crystal	symmetry	functional	result
RbLiTl2Se2	Pmc2_1	r2SCAN+rVV10	unit cell volume 358.1 Å³; number of formula units Z 2; volume per atom 29.84 Å³
ScAlSi	I4_1md	r²SCAN	cell volume (Z = 4) 220.4 Å³
Ta4GeSi	P4/mcc	PET-OMat-S (machine-learned potential)	unit cell volume 199.2 Å³; number of formula units Z 2
TiNbMoCo	Imm2	GGA-PBEsol	unit cell volume (Z = 2) 117.3 Å³
CsRbPdH4	P-4n2	optB86b-vdW	cell volume V (14 atoms) 309.0 Å³
Cs4Sr4P2BiAs	I4mm	LDA	conventional cell volume 931.5 Å³; number of atoms in the cell 24
ordered Zn0.4Cd0.2Hg0.4Se0.4Te0.6	Cm	HSE	conventional cell volume 605.1 Å³; number of atoms in the cell 20
TaRhCu4	F-43m	GGA-PBEsol	cell volume (24 atoms) 298.2 Å³
Sc3Cu2Hg	P4/mmm	PET-OMat-S (machine-learned potential)	unit-cell volume 112.6 Å³; number of atoms in the cell 6
Sc4In2O9	P-3c1	HSE	cell volume V (30 atoms) 360.0 Å³
AuSbF4	Cmmm	PET-MAD-S 1.6+D3(BJ) (machine-learned potential)	volume of the conventional unit cell 215.5 Å³; number of formula units Z 2; volume per atom 17.96 Å³
LiZr16As15	Im-3m	r²SCAN	unit cell volume 1298 Å³; number of formula units Z 2; volume per atom 20.28 Å³
Rb2PdCdHgCl8	Cm	r²SCAN	unit cell volume 717.3 Å³; number of formula units Z 2; volume per atom 27.59 Å³
ThHTeBr	R3m	r2SCAN+rVV10	unit cell volume (hexagonal axes) 316.2 Å³; number of formula units Z 3
Cs2LaNpS4	P-3m1	r2SCAN+rVV10	unit cell volume 250.6 Å³; number of formula units Z 1
rock-salt ZrC	Fm-3m	r2SCAN+rVV10	cell volume V (8 atoms) 104.1 Å³; volume per atom 13.01 Å³
Cu2MgIn2Se5	Cm	LDA	volume of the conventional unit cell (Z = 2) 482.3 Å³
Ta2Si	Pnma	GGA-PBE	unit cell volume 197.6 Å³; number of formula units Z 4
Ca2MgNP	P4/mmm	HSE	unit-cell volume (Z = 1) 93.16 Å³
NbIr2Fe	Cmcm	GGA-PBEsol	volume of the unit cell 220.4 Å³; number of formula units Z 4; volume per atom 13.78 Å³
Pb3Se2Te	Immm	LDA	volume of the conventional unit cell 344.7 Å³; number of formula units Z 2
Ag2LaNdO4	I-4m2	MACE-MPA-0 (machine-learned potential)	unit cell volume (Z = 2) 266.0 Å³
WInO4	C2/m	r²SCAN	unit cell volume (Z = 4) 288.5 Å³
Ta5MoC3N3	Imm2	PET-OMat-S (machine-learned potential)	volume of the unit cell (Z = 2) 281.1 Å³